Computed values

[SevenNet-0 (machine-learned potential)] Pb2SnTiO6 [Amm2]: unit cell volume = 275.3 Å³, number of formula units Z = 2
[r2SCAN meta-GGA] VCu3Si8P12 [P1]: unit cell volume = 434.9 Å³, number of atoms in the cell = 24
[PET-OMat-S (machine-learned potential)] Pt2CoPdNi4Si4 [Amm2]: unit cell volume (24 atoms) = 299.7 Å³
[r2SCAN+rVV10] Rb4Se4Zr [P42/nmc, #137]: unit cell volume = 682.2 Å³, number of formula units Z = 2
[r2SCAN meta-GGA] HfKSe2 [P63/mmc, #194]: unit cell volume = 199.8 Å³, number of atoms in the cell = 8
[r2SCAN meta-GGA] La2NSb [P4/nmm, #129]: unit cell volume = 217.6 Å³, number of formula units Z = 2
[PET-OMat-S (machine-learned potential)] CeCu2K2S4 [C2/m, #12]: unit cell volume (Z = 2) = 411.4 Å³
[PET-OMat-S (machine-learned potential)] MgCu2-type Ni2Np: unit cell volume (24 atoms) = 346.2 Å³
[PBE+U] Co5Fe4O16Zn3 [P-4m2, #115]: unit cell volume (Z = 1) = 289.8 Å³, volume per atom = 10.35 Å³
[SCAN] Mg4O8SiSn [F-43m, #216]: unit cell volume = 575.5 Å³, number of formula units Z = 4
[r2SCAN+rVV10] TlRhBr6 [C2/m]: unit cell volume = 529.8 Å³, number of atoms in the cell = 16, volume per atom = 33.11 Å³
[PET-OMAD-S (machine-learned potential)] Ga2MgN4Si [I-42m, #121]: unit cell volume = 176.0 Å³, number of atoms in the cell = 16
[PBE+U] CaF6MnZn [P-31c, #163]: unit cell volume (Z = 2) = 253.1 Å³
[r2SCAN+SOC] HfZr4MoN6 [P3m1]: unit cell volume (12 atoms) = 139.3 Å³
[DFT (PBEsol)] Al2MgSe4 [I-42m, #121]: unit cell volume (Z = 2) = 346.0 Å³, volume per atom = 24.71 Å³
[PBE+D3(BJ)] CdI2-type magnesium iodide: unit cell volume = 100.5 Å³, number of formula units Z = 1